Computed values

Experimentally, N2 (solid) at ambient pressure has a refractive index of 1.22 (at 488 nm, 60 K). tetragonal N (nitrogen) [P4₂/mnm, no. 136] (under 4 GPa pressure) was studied in HSE06+BSE, where its binding energy of the lowest direct exciton equals 4.385 eV, its energy of the lowest bright exciton equals 7.474 eV and its refractive index at 589 nm with excitons equals 1.531.

Within r2SCAN+rVV10, the random-alloy phase of CdZnS (Cd content 89.6%) [P6₃mc, no. 186] is found to have a mixing energy of 5.0 meV/atom, an interaction parameter of 0.107 eV per shared site, a density of 4.75 g/cm³ and a volume above Vegard's law of -0.1 %.

Within DFT (r2SCAN), tetragonal Ru₂ThSi₂ [I4/mmm, no. 139] is found to have a states at the Fermi level per eV per atom of its element (Th 6d) of 0.55, a states at the Fermi level per eV per atom of its element (Th 5f) of 0.21, a states at the Fermi level per eV per atom of its element (Ru 4d) of 0.40 and a states at the Fermi level per eV per atom of its element (Si 3p) of 0.19.

orthorhombic Sn₂Mg₅ [Cmcm, no. 63] was studied in DFT (r2SCAN), where its unscreened plasma energy of free electrons equals 4.26 eV, its least unscreened plasma energy over polarisations equals 2.57 eV, its lowest plasmon equals 12.28 eV, its plasmonic quality −ε1/ε2 at 633 nm equals 0.00, its sunlight absorbed by an opaque piece equals 37 % and its daylight through a 10 nm film equals 12 %.